DFT results

DFT-HSE06 run on Sr0.905Ba0.095TiO3 (space group Pm-3m), random alloy finished: calculated band gap with spin-orbit coupling = 3.53 eV, calculated least direct gap = 3.99 eV, calculated gap bowing = -2.53 eV
DFT-r2SCAN run on VCrRu (space group Amm2) finished: shear modulus = 111 GPa, Young's modulus = 279 GPa, Poisson ratio = 0.25, density = 8.56 g/cm³, hydrostatic bulk modulus = 188 GPa, universal anisotropy index = 0.04
DFT-r2SCAN run on CrZr3N6 (110) (space group Cmc21), no spin finished: surface ionization energy = 5.09 eV
optB88-vdW run on Rh2Cu3 (space group R-3m), +1.5% biaxial strain in the (0001) plane, other dimensions held finished: density of states within about 0.2 eV of the Fermi level = 0.932 states/eV per atom
r²SCAN+rVV10 run on Sr2MgBiP (space group Cmc21) finished: mean Bader basin volume (Sr) = 20.9 Å³, mean Bader basin volume (Mg) = 7.7 Å³, mean Bader basin volume (Bi) = 59.6 Å³, mean Bader basin volume (P) = 41.9 Å³
DFT (LDA) run on Ca3Ag2AsP3 (space group Cm) finished: volume = 20.3 Å³/atom
DFT-r2SCAN run on AgZn2F6 (space group P42/mnm) finished: net magnetic moment = 0.00 μB/atom
vdW-DF-cx run on 1T-NbTe2 (space group P-3m1) finished: density = 7.51 g/cm³, energy above competing phases = 44 meV/atom, states at Fermi level = 0.71 per eV per atom; vs measured: NbTe2 (C2/m): density 7.6 g/cm³
MACE-MPA-0+D3(BJ) (machine-learned potential) run on CdGeN2 (space group I-42d) finished: volume = 13.2 Å³/atom
DFT-r2SCAN run on PtIn6Si2O9 (space group Fm-3m) finished: shear modulus = 62.0 GPa, Young's modulus = 163 GPa, Poisson ratio = 0.32, density = 7.29 g/cm³, hydrostatic bulk modulus = 148 GPa, universal anisotropy index = 0.65
DFT-PBEsol run on Ga3AlP2As2 (space group Fmm2), +1.5% biaxial strain in the (100) plane finished: energy relative to the unstrained cell = 4.539 meV/atom, mean in-plane stress, positive in tension = 2.416 GPa
r²SCAN+U run on SrLa3Mn4O12 (space group Im-3m) finished: field gradient Vzz (Sr) = 0.00 ×10²¹ V/m², field gradient Vzz (La) = 3.13 ×10²¹ V/m², field gradient's asymmetry (La) = 0.00, quadrupole coupling size (La) = 15.6 MHz, highest NQR line (La) = 3.34 MHz, field gradient Vzz (Mn) = 0.39 ×10²¹ V/m²
r²SCAN+rVV10 run on C2H5AgN2O5 (100) (space group P21/c), terminated by H (out of CH2), with H, H, C, N, O, CH (out of CH2) and H beneath, from the bulk band edges finished: surface electron affinity = 1.91 eV
LAK run on TiSi2S6 (space group P-31m) finished: density of states within about 0.2 eV of the Fermi level = 0.075 states/eV per atom
DFT-r2SCAN run on Rb2Cu2US4 (space group C2/m) finished: field gradient Vzz (Rb) = -3.89 ×10²¹ V/m², field gradient's asymmetry (Rb) = 0.11, quadrupole coupling size (Rb) = 12.5 MHz, highest NQR line (Rb) = 6.29 MHz, field gradient Vzz (Cu) = -1.25 ×10²¹ V/m², field gradient's asymmetry (Cu) = 0.45
DFT-r2SCAN run on Sc6P2S (space group P21/c) finished: bulk modulus = 79 GPa
DFT-HSE06 run on Tl3TeCl7 (space group Cm) finished: calculated band gap = 2.97 eV
DFT-r2SCAN run on Au2InGaO6 (space group C2/c), at 300 K finished: lattice thermal conductivity = 3.8 W/(m K), isotopically pure lattice thermal conductivity = 3.8 W/(m K), lattice thermal conductivity in 100 nm grains = 2.9 W/(m K), lattice thermal diffusivity = 1.4 mm²/s, isochoric heat capacity = 2.68 MJ/(m³ K), heat capacity weighted anharmonic linewidth percent of frequency = 3.7
DFT-r2SCAN run on TiMo3N4 (space group Pm-3m) finished: net magnetic moment = 0.06 μB/atom
r²SCAN+rVV10 run on gamma-GeSe finished: elastic constant (C11) = 117 GPa, elastic constant (C12) = 32.9 GPa, elastic constant (C13) = 9.8 GPa, elastic constant (C33) = 30.6 GPa, elastic constant (C44) = 11.1 GPa
DFT-r2SCAN run on Y12Co5In (space group Immm) finished: nearest neighbours (Co–Co) = 2.16 Å, nearest neighbours (Y–Co) = 2.78 Å, nearest neighbours (Y–In) = 3.39 Å
r²SCAN+rVV10 run on Fr2KAs (space group P63/mmc) finished: energy above hull = 0.0 meV/atom, density = 5.13 g/cm³, formation energy with spin-orbit coupling = -0.430 eV/atom
r²SCAN+U run on double perovskite Sm2NiMnO6, at 600 K finished: median free path (heat carriers) = 30 nm, median speed (heat carriers) = 3.1 km/s, median lifetime (heat carriers) = 7.9 ps
r²SCAN+U run on double perovskite Ba2CoWO6 finished: field gradient Vzz (Ba) = 0.29 ×10²¹ V/m², field gradient's asymmetry (Ba) = 0.00, quadrupole coupling size (Ba) = 1.66 MHz, highest NQR line (Ba) = 0.832 MHz, field gradient Vzz (Co) = 9.63 ×10²¹ V/m², field gradient's asymmetry (Co) = 0.00
r²SCAN+rVV10 run on PaHCl (space group R-3m) finished: net magnetic moment = 0.31 μB/atom
DFT-PBEsol run on Mo2RuAl (space group P4mm), on the lattice of Mo2RuCu finished: resistivity from phonons at 300 K (in the basal plane) = 37.66 μΩ cm, resistivity from phonons at 300 K (along c) = 40.45 μΩ cm, electron-phonon coupling constant λ = 0.705, electrons' mean free path at 300 K = 3.166 nm
DFT-r2SCAN run on La2NiGa12 (space group P4/nbm), (100) surface, ending in 4 Ga over 2 Ga finished: work function = 4.20 eV
DFT-PBEsol run on Ca4O3F2 (space group C2/m) finished: lowest optical phonon at the zone centre (negative if imaginary) = 129.3 cm⁻¹, mean electronic relative permittivity = 3.019, mean lattice thermal conductivity at 300 K = 6.612 W/(m K), mean lattice thermal conductivity at 300 K with a single isotope of each element = 6.661 W/(m K), long-wavelength refractive index (mean over directions) = 1.738
r²SCAN+rVV10 shifted to the HSE06 gap run on LaPuNIBr2 (space group C2/m) finished: refractive index at 589 nm (nearly perpendicular to the ab plane) = 2.23, refractive index at 589 nm (at 8° from a) = 2.28, refractive index at 589 nm (along b) = 2.33
DFT-PBEsol run on WNi6Zn (space group P4/mmm), +1% biaxial strain in the (001) plane finished: lowest optical phonon at the zone centre (negative if imaginary) = 137.2 cm⁻¹
r²SCAN+D3(BJ) run on SiS2 (space group Ibam), at 6 GPa finished: calculated band gap = 2.60 eV
r²SCAN+D4 run on Sb2Se3 (space group P21/c) finished: barrier to sliding = 5.03 meV/Å², barrier to sliding, at the harder gap if there are two = 5.03 meV/Å²